Simulation summary

Sr3Au4Ge4 in No. 71 | DFT-r2SCAN | real dielectric function ε1(633 nm): 0.71 | dielectric loss factor ε″ at 633 nm wavelength: 10
Cd3Zn2SSe4 in No. 160 | HISS | calculated Eg^dir: 2.091 eV | direction-averaged hole mass mh (harmonic mean): 0.401 m_0
LaRh4Sn6 in No. 121 | DFT-r2SCAN | V/N: 21.6 Å³/atom
ScAg2Sb in No. 123 | DFT-r2SCAN | principal component of the electric field gradient at the antimony site: 35.9 ×10²¹ V/m² | η of the EFG at Sb: 0.00 | Sb quadrupolar coupling magnitude: 472 MHz | highest ν_NQR(Sb): 142 MHz